First-principles data

the (10-10) In5Sn surface (space group R32) (thickness t = 6.6 Å) was studied in DFT (LDA), where its average DOS within approximately ±0.2 eV of the Fermi level equals 0.479 states/eV per atom. Within DFT-PBEsol, C49 hafnium digermanide (-1% [001] uniaxial strain) is found to have an average DOS within approximately ±0.2 eV of the Fermi level of 0.268 states/eV per atom, a strain energy per atom of 0.909 meV per atom and a longitudinal stress in uniaxial tension (+) or compression (−) of -1.717 GPa.